Simulation summary

When titanium gallium carbide (Ti6Ga2C) in No. 164 is calculated with r²SCAN, from the optical spectrum, the Drude plasma frequency is 1.86 eV.
When magnesium zirconium nitride (MgZr5N6) in No. 12 (wavelength: 633, thickness: 10) is calculated with r²SCAN, from the optical spectrum, the Drude plasma frequency is 5.71 eV.
When TmCuAsO in No. 129 is calculated with r²SCAN, from the optical spectrum, the Drude plasma frequency is 3.74 eV.
We ran r²SCAN, from the optical spectrum on SrNiIn4 in Cmcm and found that its Drude plasma frequency is 4.95 eV.
We ran r²SCAN, from the optical spectrum on bismuth scandium oxide (BiSc2O2) in No. 139 and found that its Drude plasma frequency is 5.06 eV.
When Ca4Au5Ge3 in P-6m2 is calculated with r²SCAN, from the optical spectrum, the Drude plasma frequency is 4.18 eV.
When TeSe in No. 129 (wavelength: 633, thickness: 10) is calculated with r²SCAN, from the optical spectrum, the Drude plasma frequency is 5.43 eV.
We ran r²SCAN, from the optical spectrum on layered LiTiO2 and found that its Drude plasma frequency is 2.73 eV.
When intermetallic MnSn4 in No. 139 is calculated with r²SCAN+rVV10, from the optical spectrum, the Drude plasma frequency is 6.47 eV.
We ran PBEsol, from the optical spectrum on lithium copper zinc silicide (Li19Cu2Zn3Si8) in No. 81 (wavelength: 633, thickness: 10) and found that its Drude plasma frequency is 4.62 eV.
When L21 Fe2TiAl is calculated with r²SCAN, from the optical spectrum, the Drude plasma frequency is 2.98 eV.
We ran r²SCAN, from the optical spectrum on Pb2Sn2Sb2Te in No. 166 and found that its Drude plasma frequency is 2.17 eV.